Computed values

formula & space group & theory & electron mobility from full matrix elements [cm²/(V s)] \\
\hline
K3SmO3 & Imma & full matrix elements in PBEsol, on HSE06's bands & 32 \\
spinel cadmium aluminum selenide & - & full matrix elements in PBEsol, on HSE06's bands & 1100 \\